DFT results

crystal, space group, method, remark, result
TiV2O6, P-1, r²SCAN+U, -, cell volume V 419.0 Å³; number of formula units Z 4
ZrTiN2I2, Pmm2, r²SCAN+rVV10, -, cell volume V (6 atoms) 135.2 Å³; volume per atom 22.53 Å³
PdTiGe2, Pmm2, MACE-MPA-0 (machine-learned potential), doubtful: it relaxed to a cell whose proportions differ from the given one's by over 8%, cell volume V 65.11 Å³; number of formula units Z 1
GaAlN2, Pmm2, PET-OMAD-S (machine-learned potential), -, cell volume V 131.2 Å³; number of atoms in the cell 12
Co5RhAl6, Cmmm, r²SCAN, -, cell volume V 282.0 Å³; number of formula units Z 2
RhCu5, Cmmm, HSE12s, -, cell volume V 148.4 Å³; number of atoms in the cell 12
La4InSbS9, P4_12_12, r²SCAN+D4, -, cell volume V (Z = 8) 3007 Å³
cesium hexafluorohafnate, Fm-3m, HSE, -, cell volume V 819.8 Å³; number of formula units Z 4
Co2RuZnN, P4/mmm, r²SCAN, -, cell volume V (Z = 1) 55.50 Å³; volume per atom 11.10 Å³
GaAl2F9, P4/mmm, PET-MAD-S 1.6+D3(BJ) (machine-learned potential), -, cell volume V (Z = 1) 146.1 Å³; volume per atom 12.17 Å³
NaGe2, P-3m1, GGA-PBEsol, -, cell volume V (3 atoms) 69.83 Å³
CsRbAg2F6, I422, PET-MAD-S 1.6 (machine-learned potential), doubtful, cell volume V 339.3 Å³; number of atoms in the cell 20
TlCrBr2F, P4/mmm, r²SCAN+U+rVV10, -, cell volume V (Z = 1) 117.3 Å³
AlTiTe3Cl, P-3m1, r²SCAN+D4, -, cell volume V (12 atoms) 358.3 Å³
η-Hf3N2, R-3m, r²SCAN, -, "cell volume V (hexagonal axes, Z = 3) 208.0 Å³; volume per atom 13.87 Å³"
gallium phosphate, C222_1, r²SCAN+rVV10, -, cell volume V 317.6 Å³; number of formula units Z 4
KMoO3F, P2_1/m, r²SCAN, -, cell volume V 190.6 Å³; number of formula units Z 2
SrCaGe, Pnma, r²SCAN, -, cell volume V (12 atoms) 366.2 Å³; volume per atom 30.52 Å³
Ga7AlP8, P-4m2, r²SCAN+D3(BJ), -, cell volume V (16 atoms) 320.4 Å³; volume per atom 20.03 Å³
B2 cesium chloride, -, PET-MAD-S 1.6 (machine-learned potential), -, cell volume V (Z = 1) 70.92 Å³
NaSnH, Ama2, HSE, -, cell volume V (Z = 4) 263.7 Å³
Na2LiAlF6, Fm-3m, r²SCAN, -, cell volume V 426.6 Å³; number of atoms in the cell 40
Ti6Ga2C, P4/mmm, MACE-MPA-0 (machine-learned potential), -, cell volume V 135.4 Å³; number of formula units Z 1
vanadium, Im-3m, optB86b-vdW, -, cell volume V 26.26 Å³; number of atoms in the cell 2